DFT results

Zr4PbC3 (P63/mmc) by DFT-r2SCAN => volume of the unit cell (Z = 2) 253.4 Å³
RbY2TlSe4 (P-6m2, no. 187) by DFT-r2SCAN => unit cell volume 239.2 Å³, number of formula units Z 1
Am3Ga4Al5 (P4/mmm, no. 123) by DFT-PBE => unit cell volume (12 atoms) 237.7 Å³
Ge2TeSe (R-3m, no. 166) by DFT-r2SCAN => cell volume (hexagonal axes) 292.6 Å³, number of formula units Z 3
HfNi2ZnSb2 (I-42d) by DFT-r2SCAN => unit-cell volume 433.2 Å³, number of atoms in the cell 24, volume per atom 18.05 Å³
TiGe (Cmcm, no. 63) by OFR2 => conventional cell volume 140.9 Å³, number of atoms in the cell 8
LaCu4In2 (I4/mmm) by vdW-DF2 => unit cell volume 285.9 Å³, number of formula units Z 2
Na2Cu2ThS4 (C2/m, no. 12) by DFT-r2SCAN => volume of the conventional unit cell 376.7 Å³, number of atoms in the cell 18
AlHfBi (P4/nmm, no. 129) by vdW-DF2 => volume of the unit cell 153.4 Å³, number of atoms in the cell 6
Cd2Zn2SSe3 (P3m1) by PET-OMAD-S (machine-learned potential) => conventional cell volume 194.9 Å³, number of atoms in the cell 8, volume per atom 24.36 Å³
Al3P2Sb (P3m1, no. 156) by DFT-PBE => unit cell volume 142.3 Å³, number of formula units Z 1
EuNi2Si2 (I4/mmm, no. 139) by DFT-r2SCAN => volume of the conventional unit cell (Z = 2) 155.5 Å³, volume per atom 15.55 Å³
sanmartinite (ZnWO4) by DFT-HSE06 => cell volume (12 atoms) 132.6 Å³
TiHf4AlC2 (P-6m2) by DFT-PBEsol => unit cell volume (8 atoms) 130.5 Å³, volume per atom 16.31 Å³
Mo3GeSi5 (I4mm, no. 107) by SevenNet-l3i5 (machine-learned potential) => unit cell volume (Z = 2) 251.8 Å³, volume per atom 13.99 Å³
Au3Ni5 (I-4m2, no. 119) by MACE-MPA-0 (machine-learned potential) => volume of the unit cell 217.3 Å³, number of formula units Z 2, volume per atom 13.58 Å³
RbCeSi2O6 (C2/c) by r²SCAN+U => unit cell volume 578.8 Å³, number of atoms in the cell 40
BaCaSn2O6 (P4/mmm, no. 123) by DFT-PBEsol => conventional cell volume 135.2 Å³, number of formula units Z 1
TiWN2 (P-6m2, no. 187) by PET-OMAD-S (machine-learned potential) => unit cell volume 39.00 Å³, number of atoms in the cell 4
K2HgSnSe4 (I-42m) by DFT-r2SCAN => unit cell volume 465.1 Å³, number of formula units Z 2, volume per atom 29.07 Å³
Ca2Zn2SiGe (P-6m2, no. 187) by DFT-r2SCAN => cell volume V 128.0 Å³, number of atoms in the cell 6
Ta3SnGe5 (C2, no. 5) by DFT-r2SCAN => conventional cell volume (18 atoms) 302.8 Å³, volume per atom 16.82 Å³
Bi6Se (R-3m) by r²SCAN+D4 => conventional cell volume (hexagonal axes) 2174 Å³, number of formula units Z 9, volume per atom 34.51 Å³
alpha-SnSe by DFT (LDA) => conventional cell volume (Z = 4) 201.8 Å³, volume per atom 25.23 Å³